{"formula": "CsRbK2Se6", "sg": "Cm", "xc": "PET-OMat-S+D3(BJ) (machine-learned potential)", "unit-cell volume [Å³]": 648.4, "number of formula units Z": 2, "volume per atom [Å³]": 32.42}
{"formula": "YNi4SnAl2", "sg": "C2/m", "xc": "PBEsol", "unit-cell volume (16 atoms) [Å³]": 243.5}
{"formula": "Cu3TaO4", "sg": "P-1", "xc": "r2SCAN", "unit-cell volume [Å³]": 208.5, "number of formula units Z": 2}
{"formula": "ScZr2Zn6", "sg": "P6/mmm", "xc": "r2SCAN", "unit-cell volume [Å³]": 153.5, "number of formula units Z": 1}
{"formula": "Ca3Sc4O9", "sg": "R3", "xc": "PBEsol", "unit-cell volume (hexagonal axes, 48 atoms) [Å³]": 614.4}
{"formula": "Rb2Li12S7", "sg": "P-6", "xc": "r²SCAN+rVV10", "unit-cell volume [Å³]": 348.6, "number of atoms in the cell": 21, "volume per atom [Å³]": 16.60}
{"formula": "CrB-type ScSi", "xc": "r2SCAN", "unit-cell volume [Å³]": 144.7, "number of atoms in the cell": 8}
{"formula": "PtPdNi2Ge4", "sg": "Pm", "xc": "MACE-MPA-0 (machine-learned potential)", "unit-cell volume (Z = 1) [Å³]": 121.5}
{"formula": "AuIn3Sn4", "sg": "C2/m", "xc": "PBEsol", "remark": "doubtful: it relaxed to a cell whose proportions differ from the given one's by over 8%", "unit-cell volume (Z = 2) [Å³]": 434.6}
{"formula": "NaInS2", "sg": "I-42d", "xc": "r2SCAN", "unit-cell volume [Å³]": 424.1, "number of atoms in the cell": 16}
{"formula": "ordered Sc0.8In0.2N", "sg": "Immm", "xc": "vdW-DF2", "unit-cell volume (20 atoms) [Å³]": 248.0}
{"formula": "Co3Ni", "sg": "Pm-3m", "xc": "r2SCAN", "unit-cell volume [Å³]": 42.80, "number of formula units Z": 1}
{"formula": "Sn2HfTiO6", "sg": "Amm2", "xc": "LDA+U", "unit-cell volume (20 atoms) [Å³]": 259.3}
{"formula": "rutile ZnF2", "xc": "PBEsol", "unit-cell volume [Å³]": 69.66, "number of formula units Z": 2}
{"formula": "Sc3AlO6", "sg": "Cm", "xc": "PBEsol", "unit-cell volume (Z = 2) [Å³]": 224.1, "volume per atom [Å³]": 11.20}
{"formula": "SnGeSi2O8", "sg": "Pm", "xc": "r2SCAN", "unit-cell volume [Å³]": 110.5, "number of formula units Z": 1}